DFT results

| Compound | Symmetry | Case | Method | Remark | Result |
|---|---|---|---|---|---|
| Sr₂GeO₄ | Fddd | native Ge interstitial, in the growth that favours it most | r2SCAN with HSE06 band edges | further charges may be stable | midgap formation energy 2.80 eV |
| K₂ReF₇ | C2/c | - | r2SCAN | - | first-neighbor distance r(Re–F) 1.93 angstrom; first-neighbor distance r(K–F) 2.63 angstrom |